First-principles data

We ran r²SCAN+U on Ba3Mn2NbO9 in C2/m and found that its total spin moment per formula unit is 0.00 μB. When ORbS2V2 in P4/mmm is calculated with HSE06, the magnetic moment is 0.00 μB per formula unit. When cubic Cu$_2$Ti in Fd$\bar{3}$m is calculated with r²SCAN (remark: another spin order may be lower), the net magnetic moment is 1.96 μB/formula unit. When Ti2V2C3P in P63/mmc is calculated with r²SCAN, the magnetic moment is 0.30 μB per formula unit. When trigonal CsPb$_3$Sn$_2$ in P$\bar{3}$m1 is calculated with r²SCAN+rVV10, the magnetic moment is 0.00 μB per formula unit. When cotunnite-type strontium chloride in Pnma is calculated with r²SCAN+rVV10, the total spin moment per formula unit is 0.00 μB. When orthorhombic HoMnSi in Pnma is calculated with r²SCAN (remark: 4f moments left out), the net moment is 0.00 μB/formula unit. When orthorhombic FeIr$_6$Ru in Cmmm is calculated with LDA (remark: not the ground state), the magnetic moment is 1.60 μB per formula unit. When rhombohedral Ba$_2$FeO$_6$Ru in R3m is calculated with r²SCAN, the magnetic moment is 0.00 μB/formula unit. When orthorhombic MnMoSb$_2$ in Pnnm is calculated with r²SCAN+rVV10, the total spin moment is 0.00 μB/formula unit. We ran r²SCAN on elpasolite BiCs$_2$F$_6$Na in Fm$\bar{3}$m and found that its magnetic moment is 0.00 μB per formula unit. When trigonal BGaMg$_2$ in P$\bar{3}$m1 is calculated with r²SCAN, the total spin moment is 0.00 μB per formula unit. When orthorhombic Cl$_2$Se$_3$Si$_2$ in Amm2 is calculated with rev-vdW-DF2, the magnetic moment per formula unit is 0.00 μB. When LiB4CN3 in Cmcm is calculated with r²SCAN, the magnetic moment is 0.00 μB per formula unit. When tetragonal FeNbRu$_2$ in P4/mmm is calculated with MS1 (remark: other calculations of this phase find no net moment), the magnetic moment per formula unit is 4.30 μB. We ran HSE06 on KMgCl3 in Pm-3m and found that its magnetic moment is 0.00 μB/formula unit.